Computed values

With r²SCAN, we obtain for Th₆CoTl₂ [#189] a thallium 6s occupation number per atom of 1.3, an occupied Tl 6s band center relative to the Fermi level of -6.93 eV, a thallium 6p occupation number per atom of 1.9 and an occupied Tl 6p band center relative to the Fermi level of -1.78 eV. Calculations on CaPd₂InGa [#129] with r²SCAN yield a palladium 4d occupation number per atom of 9.4, an occupied Pd 4d band center relative to the Fermi level of -3.33 eV, an indium 5s occupation number per atom of 1.2, an occupied In 5s band center relative to the Fermi level of -5.77 eV, an indium 5p occupation number per atom of 2.2 and an occupied In 5p band center relative to the Fermi level of -3.01 eV.